Simulation summary

- SiGe5Sb8 in Pm: DFT (PBE) unit cell volume 444.3 Å³, number of formula units Z 1
- C12H9F3N2Si in P-1: r2SCAN+rVV10 unit cell volume (Z = 2) 537.3 Å³, volume per atom 9.950 Å³